DFT results

formula  space group  method  result
La<sub>4</sub>PdPt<sub>2</sub>  No. 12  DFT-r2SCAN  C46 -0.5 GPa
BaPtS6  P-1  r2SCAN+rVV10  C24 3.9 GPa; C25 -1.7 GPa; C26 -5.6 GPa; C34 3.3 GPa; C35 -3.5 GPa; C36 -0.2 GPa
Ba<sub>2</sub>SiSe<sub>5</sub>  No. 8  r2SCAN+rVV10  C46 -1.9 GPa
Zr<sub>6</sub>NbRh<sub>2</sub>  No. 12  DFT-r2SCAN  C44 40.3 GPa; C55 49.5 GPa; C66 34.3 GPa; C15 -0.4 GPa; C25 -0.9 GPa; C35 -8.6 GPa
TmWO<sub>4</sub>Br  No. 2  DFT-r2SCAN  C24 6.0 GPa; C25 -1.8 GPa; C26 2.0 GPa; C34 3.5 GPa; C35 4.2 GPa; C36 1.1 GPa
MnNi<sub>6</sub>Ir<sub>2</sub>  No. 2  DFT-r2SCAN  C11 385 GPa; C12 143 GPa; C13 123 GPa; C22 387 GPa; C23 152 GPa; C33 366 GPa
Sc<sub>6</sub>GeS<sub>5</sub>  No. 12  DFT-r2SCAN  C11 176 GPa; C12 51.7 GPa; C13 68.2 GPa; C22 177 GPa; C23 69.2 GPa; C33 158 GPa
SrCu<sub>2</sub>(TeO<sub>3</sub>)<sub>2</sub>Cl<sub>2</sub>  No. 4  DFT-r2SCAN  C46 0.3 GPa